Task: estimate the PBE result for cubic FeNi intermetallic in Pm3̄m.
Answer: volume of the conventional unit cell (2 atoms) 23.35 Å³

Q: What does r2SCAN give for rhombohedral Pd₃Zn₃Si (palladium zinc silicide) in R3̄m?
A: The cell volume (hexagonal axes, Z = 3) is 318.2 Å³ and the volume per atom is 15.15 Å³.

Q: What does rVV10 give for 2H-NbS₂?
A: The volume of the unit cell (6 atoms) is 121.1 Å³.

Q: What does PET-OMAD-S (machine-learned potential) give for orthorhombic PbSnS₂ (lead tin sulfide) in Amm2?
A: The unit cell volume is 192.3 Å³ and the number of formula units Z is 2.

Q: What does OFR2 give for rhombohedral Sr₂Ir₃Rh intermetallic in R3̄m?
A: The cell volume V (hexagonal axes) is 337.1 Å³, the number of formula units Z is 3 and the volume per atom is 18.73 Å³.

Q: What does LDA give for tetragonal Tl₂CdF₄ (thallium cadmium fluoride) in I4/mmm?
A: The cell volume V (Z = 2) is 252.5 Å³.

Q: What does optB88-vdW give for tetragonal TaTi₂Al₄ intermetallic in I4/mmm?
A: The unit cell volume is 228.7 Å³, the number of formula units Z is 2 and the volume per atom is 16.34 Å³.

Task: estimate the WC result for rhombohedral CsGeI₃ in R3m.
Answer: volume of the unit cell (hexagonal axes, 15 atoms) 594.6 Å³

Q: What does r2SCAN give for tetragonal Pt₃In₄ intermetallic in P4/mmm?
A: The cell volume V (Z = 1) is 136.6 Å³.

Task: estimate the r2SCAN result for monoclinic W₅Te₈ (tungsten telluride) in C2/m.
Answer: volume of the unit cell (Z = 2) 627.1 Å³ and volume per atom 24.12 Å³

Task: estimate the HSE06 result for M-YNbO₄.
Answer: volume of the unit cell 293.4 Å³ and number of formula units Z 4

Task: estimate the r²SCAN+rVV10 result for Mn3Pd2 in Cmcm.
Answer: unit-cell volume 292.0 Å³ and number of formula units Z 4

Task: estimate the SevenNet-0 (machine-learned potential) result for cotunnite HfO₂.
Answer: unit cell volume 121.5 Å³ and number of atoms in the cell 12

Task: estimate the r2SCAN result for tetragonal NbPdGa intermetallic in I4mm.
Answer: unit cell volume (6 atoms) 93.00 Å³

Q: What does r2SCAN give for CaAgSeF in P4/nmm?
A: The volume of the unit cell (8 atoms) is 147.0 Å³.

Q: What does PBEsol give for FeGa in Pm-3m?
A: The unit cell volume (Z = 1) is 23.26 Å³ and the volume per atom is 11.63 Å³.

Q: What does PBE give for Zr3N4 in I4/mmm?
A: The volume of the conventional unit cell is 185.1 Å³ and the number of formula units Z is 2.

Q: What does LDA give for chalcopyrite MgSnAs₂ in I4̄2d?
A: The unit cell volume (16 atoms) is 428.3 Å³.

Task: estimate the r2SCAN result for hexagonal Y₃CuGa₃Ge₂ (yttrium copper gallium germanide) in P6̄2m.
Answer: unit-cell volume (Z = 1) 176.3 Å³ and volume per atom 19.59 Å³

Task: estimate the PBEsol result for cubic ZrTe₃O₈ in Ia3̄.
Answer: unit cell volume 1431 Å³, number of formula units Z 8 and volume per atom 14.91 Å³

Q: What does PBEsol give for orthorhombic CoNi₃B₂ (cobalt nickel boride) in Fmm2?
A: The unit-cell volume is 202.6 Å³ and the number of formula units Z is 4.

Task: estimate the PET-MAD-S 1.6 (machine-learned potential) result for tetragonal Pt₄Ag₂InGa intermetallic in P4/mmm.
Answer: unit cell volume (16 atoms) 258.5 Å³

Task: estimate the PBE+D3(BJ) result for hexagonal LiHg intermetallic in P6̄m2.
Answer: conventional cell volume (2 atoms) 38.20 Å³

Q: What does r2SCAN give for rhombohedral Sr₂Cu₂Al intermetallic in R3̄m?
A: The cell volume (hexagonal axes) is 439.0 Å³ and the number of formula units Z is 3.

Q: What does r2SCAN give for LaAg4In2 in I4/mmm?
A: The unit cell volume (Z = 2) is 299.0 Å³ and the volume per atom is 21.35 Å³.

Q: What does SevenNet-0 (machine-learned potential) give for trigonal YAl₃N₄ (yttrium aluminum nitride) in P3m1?
A: The unit cell volume (Z = 2) is 198.9 Å³ and the volume per atom is 12.43 Å³.

Q: What does r2SCAN give for monoclinic La₂SbN in P2₁/m?
A: The unit-cell volume (8 atoms) is 217.3 Å³.

Q: What does r2SCAN give for trigonal HfZrCSb in P3̄m1?
A: The unit cell volume (8 atoms) is 141.5 Å³.

Task: estimate the PBEsol result for ZrMn2Zn3 in P4/mmm.
Answer: volume of the conventional unit cell (Z = 1) 87.97 Å³

Task: estimate the r2SCAN result for orthorhombic Ba₂MgO₃ (barium magnesium oxide) in Immm.
Answer: volume of the unit cell 211.7 Å³ and number of atoms in the cell 12

Q: What does MACE-MPA-0 (machine-learned potential) give for tetragonal SmMnSi (samarium manganese silicide) in P4/nmm?
A: The volume of the unit cell is 117.9 Å³ and the number of atoms in the cell is 6.

Q: What does MACE-MPA-0 (machine-learned potential) give for monoclinic Cr₃W₂ intermetallic in C2/m?
A: The volume of the unit cell (20 atoms) is 274.0 Å³.